With r2SCAN, we obtain for tetragonal PdCu2Zn3 (P4/mmm, No. 123) an energy above hull of 16 meV/atom, a cohesive energy of 2.97 eV/atom, a states at Fermi level of 0.29 per eV per atom, an unenhanced Sommerfeld coefficient of 4.08 mJ/(mol K²) and a density of 9.17 g/cm³.
With r²SCAN+rVV10, we obtain for rhombohedral Sb3Te2 (R-3m, No. 166) an energy above hull of 36 meV/atom, a cohesive energy of 2.73 eV/atom, a states at Fermi level of 0.54 per eV per atom, an unenhanced Sommerfeld coefficient of 6.35 mJ/(mol K²), a density of 6.60 g/cm³ and a formation energy with spin-orbit coupling of -0.047 eV/atom.
Calculations on La2Ni15Ag2 (R-3m) with r2SCAN yield an energy above hull of 84 meV/atom, a cohesive energy of 4.45 eV/atom, a states at Fermi level of 1.08 per eV per atom, an unenhanced Sommerfeld coefficient of 48.3 mJ/(mol K²) and a density of 8.98 g/cm³.
Calculations on monoclinic Mg2Rh2Ga3 (C2/m, No. 12) with r2SCAN yield an energy above hull of 27 meV/atom, a cohesive energy of 3.82 eV/atom, a states at Fermi level of 0.32 per eV per atom, an unenhanced Sommerfeld coefficient of 5.25 mJ/(mol K²) and a density of 6.63 g/cm³.
Calculations on Sc2Au4Al3 (Cmce) with r2SCAN yield an energy above hull of 46 meV/atom, a cohesive energy of 4.29 eV/atom, a states at Fermi level of 0.36 per eV per atom, an unenhanced Sommerfeld coefficient of 7.74 mJ/(mol K²), a density of 9.90 g/cm³ and a formation energy with spin-orbit coupling of -0.715 eV/atom.
With r2SCAN, we obtain for Sc3Co4Si4 (Immm) an energy above hull of 62 meV/atom, a cohesive energy of 5.21 eV/atom, a states at Fermi level of 0.46 per eV per atom, an unenhanced Sommerfeld coefficient of 12.0 mJ/(mol K²) and a density of 5.14 g/cm³.
With r2SCAN, we obtain for orthorhombic V12Rh3Pt (Pmmm, No. 47) an energy above hull of 2 meV/atom, a cohesive energy of 5.27 eV/atom, a states at Fermi level of 0.72 per eV per atom, an unenhanced Sommerfeld coefficient of 27.0 mJ/(mol K²), a density of 8.61 g/cm³ and a formation energy with spin-orbit coupling of -0.399 eV/atom.
With r²SCAN+rVV10, we obtain for orthorhombic BiTiS3 (Pnma, No. 62) an energy above hull of 36 meV/atom, a cohesive energy of 4.36 eV/atom, a states at Fermi level of 0.21 per eV per atom, an unenhanced Sommerfeld coefficient of 2.45 mJ/(mol K²), a density of 5.49 g/cm³ and a formation energy with spin-orbit coupling of -0.974 eV/atom.
With r2SCAN, we obtain for cubic TiPdZnIn (F-43m, No. 216) an energy above hull of 82 meV/atom, a cohesive energy of 3.54 eV/atom, a states at Fermi level of 0.49 per eV per atom, an unenhanced Sommerfeld coefficient of 4.60 mJ/(mol K²) and a density of 8.48 g/cm³.
With r2SCAN, we obtain for tetragonal Mg2Ru2SnGe (P4mm, No. 99) an energy above hull of 16 meV/atom, a cohesive energy of 4.14 eV/atom, a states at Fermi level of 0.35 per eV per atom, an unenhanced Sommerfeld coefficient of 4.92 mJ/(mol K²), a density of 6.56 g/cm³ and a formation energy with spin-orbit coupling of -0.276 eV/atom.
With r2SCAN, we obtain for monoclinic Ba3SrYb2Re2O12 (Cm, No. 8) an energy above hull of 8 meV/atom, a cohesive energy of 5.90 eV/atom, a states at Fermi level of 0.49 per eV per atom, an unenhanced Sommerfeld coefficient of 23.2 mJ/(mol K²), a density of 8.16 g/cm³ and a formation energy with spin-orbit coupling of -2.846 eV/atom.
With r2SCAN, we obtain for hexagonal ScPtGe (P63mc, No. 186) an energy above hull of 38 meV/atom, a cohesive energy of 5.64 eV/atom, a states at Fermi level of 0.52 per eV per atom, an unenhanced Sommerfeld coefficient of 3.66 mJ/(mol K²), a density of 9.90 g/cm³ and a formation energy with spin-orbit coupling of -1.102 eV/atom.
With r2SCAN, we obtain for trigonal Ca3Ni2Rh2As4 (P-3m1, No. 164) an energy above hull of 29 meV/atom, a cohesive energy of 4.32 eV/atom, a states at Fermi level of 0.64 per eV per atom, an unenhanced Sommerfeld coefficient of 16.6 mJ/(mol K²) and a density of 5.80 g/cm³.
Calculations on Sc3MnNi8 (R3m) with r2SCAN yield an energy above hull of 0.0 meV/atom, a cohesive energy of 4.81 eV/atom, a states at Fermi level of 0.61 per eV per atom, an unenhanced Sommerfeld coefficient of 17.2 mJ/(mol K²) and a density of 6.99 g/cm³.
With r2SCAN, we obtain for tetragonal Y2AuAl2 (P4/mbm, No. 127) an energy above hull of 85 meV/atom, a cohesive energy of 4.42 eV/atom, a states at Fermi level of 0.66 per eV per atom, an unenhanced Sommerfeld coefficient of 7.80 mJ/(mol K²), a density of 6.46 g/cm³ and a formation energy with spin-orbit coupling of -0.664 eV/atom.
With r2SCAN, we obtain for tetragonal Ca2Pt4P3 (I-4m2, No. 119) an energy above hull of 12 meV/atom, a cohesive energy of 5.18 eV/atom, a states at Fermi level of 0.58 per eV per atom, an unenhanced Sommerfeld coefficient of 12.24 mJ/(mol K²), a density of 9.86 g/cm³ and a formation energy with spin-orbit coupling of -1.038 eV/atom.
With r2SCAN, we obtain for orthorhombic Ba8IrAu3 (C222, No. 21) an energy above hull of 0.0 meV/atom, a cohesive energy of 3.31 eV/atom, a states at Fermi level of 0.55 per eV per atom, an unenhanced Sommerfeld coefficient of 15.5 mJ/(mol K²), a density of 5.39 g/cm³ and a formation energy with spin-orbit coupling of -0.489 eV/atom.
With r2SCAN, we obtain for LaNi2Ag3 (P6/mmm) an energy above hull of 147 meV/atom, a cohesive energy of 3.71 eV/atom, a states at Fermi level of 0.34 per eV per atom, an unenhanced Sommerfeld coefficient of 4.74 mJ/(mol K²) and a density of 8.87 g/cm³.
With r2SCAN, we obtain for orthorhombic Mn5Ru6Ge (Cmmm, No. 65) an energy above hull of 4 meV/atom, a cohesive energy of 5.01 eV/atom, a states at Fermi level of 0.47 per eV per atom, an unenhanced Sommerfeld coefficient of 13.4 mJ/(mol K²) and a density of 9.86 g/cm³.
Calculations on monoclinic Hf2Pd2Zn3 (C2/m, No. 12) with r2SCAN yield an energy above hull of 22 meV/atom, a cohesive energy of 4.12 eV/atom, a states at Fermi level of 0.42 per eV per atom, an unenhanced Sommerfeld coefficient of 6.93 mJ/(mol K²), a density of 11.04 g/cm³ and a formation energy with spin-orbit coupling of -0.500 eV/atom.
With r2SCAN, we obtain for Zr4CoCuP2 (Pm) an energy above hull of 8 meV/atom, a cohesive energy of 5.72 eV/atom, a states at Fermi level of 0.53 per eV per atom, an unenhanced Sommerfeld coefficient of 10.00 mJ/(mol K²) and a density of 6.75 g/cm³.
Calculations on cubic Au2TiGa (Fm-3m, No. 225) with r2SCAN yield an energy above hull of 100 meV/atom, a cohesive energy of 3.92 eV/atom, a states at Fermi level of 0.43 per eV per atom, an unenhanced Sommerfeld coefficient of 4.08 mJ/(mol K²), a density of 12.82 g/cm³ and a formation energy with spin-orbit coupling of -0.345 eV/atom.
With r2SCAN, we obtain for monoclinic Ta3Nb4Mo4 (C2/m, No. 12) an energy above hull of 60 meV/atom, a cohesive energy of 6.63 eV/atom, a states at Fermi level of 0.86 per eV per atom, an unenhanced Sommerfeld coefficient of 22.3 mJ/(mol K²), a density of 11.51 g/cm³ and a formation energy with spin-orbit coupling of -0.080 eV/atom.
Calculations on orthorhombic Ca2Pd3Au4 (Fmmm, No. 69) with r2SCAN yield an energy above hull of 0.0 meV/atom, a cohesive energy of 3.98 eV/atom, a states at Fermi level of 0.29 per eV per atom, an unenhanced Sommerfeld coefficient of 6.12 mJ/(mol K²), a density of 11.58 g/cm³ and a formation energy with spin-orbit coupling of -0.621 eV/atom.
With r2SCAN, we obtain for tetragonal La3Cu2B2N3 (I4/mmm, No. 139) an energy above hull of 87 meV/atom, a cohesive energy of 5.65 eV/atom, a states at Fermi level of 0.37 per eV per atom, an unenhanced Sommerfeld coefficient of 8.7 mJ/(mol K²) and a density of 6.90 g/cm³.
Calculations on tetragonal Sc2CrRh5B2 (P4/mbm, No. 127) with r2SCAN yield an energy above hull of 0.0 meV/atom, a cohesive energy of 5.88 eV/atom, a states at Fermi level of 0.33 per eV per atom, an unenhanced Sommerfeld coefficient of 7.7 mJ/(mol K²) and a density of 8.48 g/cm³.
With r²SCAN+rVV10, we obtain for tetragonal Hg4Te2SeS (I-42m, No. 121) an energy above hull of 37 meV/atom, a cohesive energy of 1.89 eV/atom, a states at Fermi level of 0.007 per eV per atom, an unenhanced Sommerfeld coefficient of 0.136 mJ/(mol K²), a density of 7.85 g/cm³ and a formation energy with spin-orbit coupling of -0.182 eV/atom.
Calculations on tetragonal CuAu5Bi (P4/mmm, No. 123) with r2SCAN yield an energy above hull of 70 meV/atom, a cohesive energy of 3.28 eV/atom, a states at Fermi level of 0.39 per eV per atom, an unenhanced Sommerfeld coefficient of 6.51 mJ/(mol K²), a density of 15.24 g/cm³ and a formation energy with spin-orbit coupling of 0.063 eV/atom.
With r2SCAN, we obtain for tetragonal MnPd9Ag2 (P4/mmm, No. 123) an energy above hull of 12 meV/atom, a cohesive energy of 3.97 eV/atom, a states at Fermi level of 0.85 per eV per atom, an unenhanced Sommerfeld coefficient of 23.9 mJ/(mol K²) and a density of 11.15 g/cm³.
With r2SCAN, we obtain for Nb2Ru3Zn (Cmmm) an energy above hull of 3 meV/atom, a cohesive energy of 5.89 eV/atom, a states at Fermi level of 0.23 per eV per atom, an unenhanced Sommerfeld coefficient of 3.30 mJ/(mol K²) and a density of 10.25 g/cm³.
Calculations on rhombohedral Nb2W5 (R-3m, No. 166) with r2SCAN yield an energy above hull of 7 meV/atom, a cohesive energy of 7.58 eV/atom, a states at Fermi level of 0.41 per eV per atom, an unenhanced Sommerfeld coefficient of 6.72 mJ/(mol K²), a density of 15.97 g/cm³ and a formation energy with spin-orbit coupling of -0.043 eV/atom.
With r2SCAN, we obtain for Sc5Pd2In4 (Pbam) an energy above hull of 0.0 meV/atom, a cohesive energy of 4.19 eV/atom, a states at Fermi level of 0.47 per eV per atom, an unenhanced Sommerfeld coefficient of 12.2 mJ/(mol K²) and a density of 6.52 g/cm³.